DFT results

PBEsol gives Ti5Ir4Al in P4/mmm a cell volume V (10 atoms) of 148.5 Å³. PBEsol predicts that monoclinic BaCaS4 in P2/c has a cell volume V (12 atoms) of 304.3 Å³. r²SCAN gives Y3O4Cl in P4/mmm a cell volume V (Z = 1) of 134.2 Å³ and a volume per atom of 16.78 Å³. rMS-RPBEl predicts that tetragonal Co2InZn in P4/mmm has a cell volume V (4 atoms) of 53.00 Å³ and a volume per atom of 13.25 Å³.